DFT results

When K2 O2 Pd1 (Immm, no. 71) is calculated with a model fitted to full electron-phonon transport (PBEsol, on bands fitted to HSE06's), the best power factor with electrons, as a mean over directions, by a model fitted to full matrix elements is 3.6 μW/(cm K²).